Computed values

compound, space group, functional, remark, result
Cd3MnFe4Ga4S16, P-42m, HSE, -, E_f -0.73 eV per atom
Al1 Cr5 Nb6, Immm, r²SCAN, "metallic, and in good metals electrons carry most of the heat", longitudinal speed of sound 5.54 km/s; vt 2.78 km/s; mean sound speed 3.12 km/s; Debye temperature θD 376 K; amorphous limit of the lattice thermal conductivity 1.0 W m⁻¹ K⁻¹
Al2 Ca1 Ni3, P6/mmm, TASK, -, calculated band gap Eg 0.00 eV
Ba2Mn3O8, C2/m, r2SCAN+U, -, modulus of rigidity 43.5 GPa; Young's modulus of elasticity 116 GPa; negative ratio of transverse to axial strain 0.34; ρ_calc 5.33 g/cm³; incompressibility K 120 GPa; universal elastic anisotropy index 1.9